{"formula": "La₅Ga₂Sn", "sg": "I4/mcm", "xc": "r²SCAN", "unit cell volume (32 atoms) [Å³]": 996.6}
{"formula": "nickel germanide", "sg": "P4/nmm", "xc": "HSE06", "volume of the conventional unit cell [Å³]": 51.44, "number of atoms in the cell": 4, "volume per atom [Å³]": 12.86}
{"formula": "LiInGeS₄", "sg": "I4̄", "xc": "WC", "conventional cell volume (Z = 2) [Å³]": 329.4}
{"formula": "InGa3BSb5", "sg": "R3m", "xc": "PET-MAD-S 1.6 (machine-learned potential)", "unit cell volume (hexagonal axes, 30 atoms) [Å³]": 833.1}
{"formula": "Pd8Ge2Si", "sg": "C2/m", "xc": "r²SCAN", "unit-cell volume (Z = 2) [Å³]": 327.1, "volume per atom [Å³]": 14.87}
{"formula": "Hg₂Ge₂AsP₃", "sg": "C2", "xc": "r²SCAN", "cell volume (16 atoms) [Å³]": 369.4}
{"formula": "Na2ZnS2", "sg": "P21/c", "xc": "PBE", "conventional cell volume [Å³]": 436.2, "number of formula units Z": 4, "volume per atom [Å³]": 21.81}
{"formula": "AuS2Cl", "sg": "C2221", "xc": "LDA", "remark": "doubtful: it relaxed to a cell whose proportions differ from the given one's by over 8%", "conventional cell volume (Z = 4) [Å³]": 348.7}
{"formula": "Ti₄MoCo", "sg": "Cmmm", "xc": "EAM (force field)", "conventional cell volume (Z = 2) [Å³]": 195.5, "volume per atom [Å³]": 16.29}
{"formula": "ZnSe", "sg": "P63/mmc", "xc": "PET-OMat-S+D3(BJ) (machine-learned potential)", "cell volume V [Å³]": 74.76, "number of atoms in the cell": 4, "volume per atom [Å³]": 18.69}
{"formula": "CaMgF4", "sg": "Cmmm", "xc": "PBEsol", "unit cell volume [Å³]": 159.2, "number of atoms in the cell": 12}
{"formula": "NaLiPdO2", "sg": "Imm2", "xc": "r²SCAN", "cell volume V (Z = 2) [Å³]": 121.9}